DFT results

Crystal	Space group	Functional	Result
Sc3CrC3	Cmcm	r²SCAN	unit-cell volume (28 atoms) 374.4 Å³; volume per atom 13.37 Å³
CoFe$_{2}$Ga	#216	PBEsol	unit-cell volume (Z = 4) 179.4 Å³